First-principles data

HISS run on NbAg7 (Fm-3m) finished: unit cell volume = 573.4 Å³, number of atoms in the cell = 32
r²SCAN+U run on AcCrO3 (Pm-3m) finished: volume of the unit cell (5 atoms) = 61.15 Å³
r²SCAN+rVV10+SOC run on LiTlCl2 (Cmcm) finished: unit cell volume (16 atoms) = 397.8 Å³
r²SCAN+U run on LaCu3Ti4O12 (Im-3) finished: unit-cell volume = 418.0 Å³, number of formula units Z = 2, volume per atom = 10.45 Å³
LDA run on ordered AlAs0.5P0.5 (P3m1) finished: volume of the conventional unit cell = 84.55 Å³, number of atoms in the cell = 4
PBE+D3(BJ) run on CdHgPF (P-6m2) finished: unit cell volume = 85.75 Å³, number of atoms in the cell = 4
EAM (force field) run on Ti2TaCo (P4/mmm) finished: volume of the unit cell = 64.51 Å³, number of atoms in the cell = 4
r2SCAN run on BaCaSe6 (Amm2) finished: cell volume V = 502.5 Å³, number of formula units Z = 2
MACE-MPA-0 (machine-learned potential) run on cadmium indium selenide (CdIn2Se4) (Aem2) finished: cell volume V (Z = 4) = 856.2 Å³
vdW-DF-C09 run on 1T-HfS2 (P-3m1) finished: unit cell volume (Z = 1) = 63.91 Å³, volume per atom = 21.30 Å³
r2SCAN run on Hf3InN (Pm-3m) finished: unit-cell volume (5 atoms) = 88.00 Å³
SevenNet-l3i5 (machine-learned potential) run on barium aluminate (BaAl2O4) (I41/a) finished: volume of the unit cell (Z = 4) = 383.4 Å³
r2SCAN run on Ba3Pt4As4 (Immm) finished: cell volume V (Z = 2) = 526.2 Å³, volume per atom = 23.92 Å³
PBEsol run on ZrNi2As2 (I4/mmm) finished: volume of the conventional unit cell (Z = 2) = 147.1 Å³, volume per atom = 14.71 Å³
PBEsol run on LaHfNO2 (Imma) finished: cell volume (20 atoms) = 273.1 Å³, volume per atom = 13.65 Å³
PBE run on MgSnO3 (Pm-3m) finished: volume of the conventional unit cell (Z = 1) = 65.53 Å³